r2SCAN meta-GGA predicts that Ca2SnO4 (Imma) has an electronic permittivity of 3.40, an ionic permittivity of 5.99, a refractive index of 1.84, a birefringence of 0.094, a reflectance below the gap of 0.088 and an electronic polarisability of 10.9 Å³ per formula unit.

r2SCAN meta-GGA gives K2HgO2 (I4/mmm) an energy of formation of -1.20 eV/atom.

r²SCAN+rVV10 predicts that glassy H0.2N33.2Si66.6 (2.9 g/cm3) (remark: a learned potential made the glass; this method failed its lab check; its conductivities tend to be low) has a Allen-Feldman thermal conductivity (100 K) of 0.447 W/(m K), a Allen-Feldman thermal conductivity (150 K) of 0.661 W/(m K), a Allen-Feldman thermal conductivity (200 K) of 0.803 W/(m K), a Allen-Feldman thermal conductivity (250 K) of 0.896 W/(m K), a Allen-Feldman thermal conductivity (400 K) of 1.03 W/(m K) and a Allen-Feldman thermal conductivity (500 K) of 1.08 W/(m K).

r²SCAN+rVV10 gives R-3m Al4C3(0001) on F-43m InSb(111)A a work of separation of 0.57 J/m² and a shortest distance across of 2.66 Å.

r²SCAN+rVV10 predicts that glassy SiO2–Na2O–B2O3 (70.1 mol% SiO2, 19.5 mol% Na2O, 10.4 mol% B2O3) (remark: a learned potential made the glass; this method failed its lab check; its conductivities tend to be low) has a Allen-Feldman thermal conductivity (100 K) of 0.377 W/(m K), a Allen-Feldman thermal conductivity (150 K) of 0.501 W/(m K), a Allen-Feldman thermal conductivity (200 K) of 0.585 W/(m K), a Allen-Feldman thermal conductivity (250 K) of 0.646 W/(m K), a Allen-Feldman thermal conductivity (400 K) of 0.756 W/(m K) and a Allen-Feldman thermal conductivity (500 K) of 0.798 W/(m K).

r2SCAN meta-GGA gives Mg2Rh (I4/mmm) an elastic constant (C11) of 161 GPa, an elastic constant (C12) of 57.4 GPa, an elastic constant (C13) of 55.3 GPa, an elastic constant (C33) of 65.0 GPa, an elastic constant (C44) of 65.5 GPa and an elastic constant (C66) of 65.9 GPa.

r2SCAN meta-GGA gives AgBiCr2O8 (I-4) an energy above hull of 0.0 meV/atom, a cohesive energy of 4.44 eV/atom, a density of 6.10 g/cm³ and a formation energy with spin-orbit coupling of -1.489 eV/atom.

HSE06 hybrid DFT gives PaNBr (R-3m) a calculated layer band gap of 0.87 eV.